DFT results

Compound, Symmetry, Method, Remark, Result, expt.
Cs2Zn3S4, Ibam, r2SCAN+rVV10, -, energy above hull (E_hull) 0.0 meV/atom; cohesive energy of the solid 3.29 eV per atom; calculated density 4.34 g/cm^3, "density 4.22 g/cm³ (Cs2Mn3S4 type, directly measured density)"
Sr2CuAl, Amm2, DFT-r2SCAN, -, energy above hull (E_hull) 85 meV/atom; cohesive energy of the solid 2.88 eV per atom; calculated density 3.56 g/cm^3, -
Ba4Fe4O11, P1, r2SCAN+U, -, energy above hull (E_hull) 14 meV/atom; calculated density 5.95 g/cm^3, -
Cs6Fe2O5, Cm, r2SCAN+U+rVV10, -, energy above hull (E_hull) 0.0 meV/atom; calculated density 5.03 g/cm^3, -
antiperovskite Sr3SbN, Pm-3m, r2SCAN+rVV10, -, energy above hull (E_hull) 0.0 meV/atom; cohesive energy of the solid 3.85 eV per atom; calculated density 4.81 g/cm^3; SOC-corrected formation energy -1.170 eV per atom, -
RbLiMnBr4, P21/m, r2SCAN+U+rVV10, -, energy above hull (E_hull) 65 meV/atom; calculated density 3.65 g/cm^3, -
K2MgU3O11, R-3c, DFT-r2SCAN, -, energy above hull (E_hull) 0.0 meV/atom; cohesive energy of the solid 6.14 eV per atom; calculated density 6.74 g/cm^3; SOC-corrected formation energy -3.174 eV per atom, -
Rb2Cd2TeO6, C2/m, DFT-r2SCAN, -, energy above hull (E_hull) 0.0 meV/atom; cohesive energy of the solid 3.54 eV per atom; calculated density 5.59 g/cm^3; SOC-corrected formation energy -1.450 eV per atom, -
aubertite (CuAl(SO4)2Cl·14H2O), -, r2SCAN+U+rVV10, -, energy above hull (E_hull) 1 meV/atom; calculated density 1.90 g/cm^3, "density 1.83 g/cm³ (aubertite, calculated from X-ray cell)"
Ba2La2CoTe2O12, R-3, r2SCAN+U, -, energy above hull (E_hull) 0.0 meV/atom; calculated density 6.71 g/cm^3; SOC-corrected formation energy -2.513 eV per atom, -
C4H10BN3, P21/c, r2SCAN+rVV10, -, energy above hull (E_hull) 319 meV/atom; cohesive energy of the solid 4.23 eV per atom; calculated density 1.22 g/cm^3, -
Tl2InTaCl8, P2/m, r2SCAN+rVV10, -, energy above hull (E_hull) 111 meV/atom; cohesive energy of the solid 3.53 eV per atom; calculated density 4.35 g/cm^3; SOC-corrected formation energy -1.318 eV per atom, -
Sr3La2Ge4, P21/c, DFT-r2SCAN, -, energy above hull (E_hull) 0.0 meV/atom; cohesive energy of the solid 4.06 eV per atom; calculated density 5.11 g/cm^3, -
MnV2Cl6, C2/m, r2SCAN+U+rVV10, -, energy above hull (E_hull) 1 meV/atom; calculated density 3.10 g/cm^3, -
C10H10FeN4O10, P-1, r2SCAN+rVV10, -, energy above hull (E_hull) 119 meV/atom; cohesive energy of the solid 5.08 eV per atom; calculated density 1.98 g/cm^3, -
Rb3Tb3ZrS8, R-3m, r2SCAN+rVV10, 4f levels left out, energy above hull (E_hull) 2 meV/atom; calculated density 4.26 g/cm^3, -
RhSbS, Pmn21, DFT-r2SCAN, -, energy above hull (E_hull) 24 meV/atom; cohesive energy of the solid 4.30 eV per atom; calculated density 7.37 g/cm^3; SOC-corrected formation energy -0.647 eV per atom, "RhSbS (pyrite type, P213): density 7.79 g/cm³ (298 K, ordered, X-ray density)"
C4H10O6Zn, C2/c, r2SCAN+rVV10, -, energy above hull (E_hull) 71 meV/atom; cohesive energy of the solid 4.32 eV per atom; calculated density 1.90 g/cm^3, -
BaAlF5, C2/c, DFT-r2SCAN, -, energy above hull (E_hull) 44 meV/atom; cohesive energy of the solid 5.46 eV per atom; calculated density 4.39 g/cm^3, "BaAlF5 (α, orthorhombic, P212121): density 4.53 g/cm³ (powder)"
MoBrCl3, P-1, r2SCAN+U+rVV10, -, energy above hull (E_hull) 125 meV/atom; calculated density 3.63 g/cm^3, -
D03-type V3Ga, -, DFT-r2SCAN, -, energy above hull (E_hull) 0.0 meV/atom; cohesive energy of the solid 4.49 eV per atom; calculated density 6.62 g/cm^3, V3Ga (Pm-3n): density 6.64 g/cm³ (x-ray lattice parameters)
Am2ReO5, I4/m, DFT-r2SCAN, -, energy above hull (E_hull) 0.0 meV/atom; cohesive energy of the solid 6.03 eV per atom; calculated density 11.21 g/cm^3; SOC-corrected formation energy -2.764 eV per atom, -
ErPN2, P21/m, DFT-r2SCAN, 4f levels left out, energy above hull (E_hull) 120 meV/atom; calculated density 6.64 g/cm^3, -
Eu(OH)Cl, P63mc, DFT-r2SCAN, -, energy above hull (E_hull) 0.0 meV/atom; cohesive energy of the solid 4.46 eV per atom; calculated density 4.72 g/cm^3, -
LaAgSe2, P212121, r2SCAN+rVV10, -, energy above hull (E_hull) 70 meV/atom; cohesive energy of the solid 4.66 eV per atom; calculated density 6.17 g/cm^3, -
Sr3TiTa4O15, Pc, DFT-r2SCAN, -, energy above hull (E_hull) 34 meV/atom; cohesive energy of the solid 6.97 eV per atom; calculated density 6.92 g/cm^3; SOC-corrected formation energy -3.293 eV per atom, -
MnF4, I41md, r2SCAN+U, -, energy above hull (E_hull) 0.0 meV/atom; calculated density 3.81 g/cm^3, -
C7H10Cl3NO4, P31, r2SCAN+rVV10, -, energy above hull (E_hull) 226 meV/atom; cohesive energy of the solid 4.39 eV per atom; calculated density 1.74 g/cm^3, -
AgMgAsO4, I-4, DFT-r2SCAN, -, energy above hull (E_hull) 55 meV/atom; cohesive energy of the solid 4.31 eV per atom; calculated density 4.16 g/cm^3, -
Zn2SiO4-III, Pnma, DFT-r2SCAN, -, energy above hull (E_hull) 14 meV/atom; cohesive energy of the solid 4.96 eV per atom; calculated density 4.27 g/cm^3, "Zn2SiO4 (willemite, R-3): density 3.9 g/cm³"
Li4CoPdO6, C2, r2SCAN+U, -, energy above hull (E_hull) 9 meV/atom; calculated density 4.71 g/cm^3, -
La2Cd2SbPO2, P4mm, DFT-r2SCAN, -, energy above hull (E_hull) 14 meV/atom; cohesive energy of the solid 4.64 eV per atom; calculated density 6.63 g/cm^3; SOC-corrected formation energy -1.944 eV per atom, -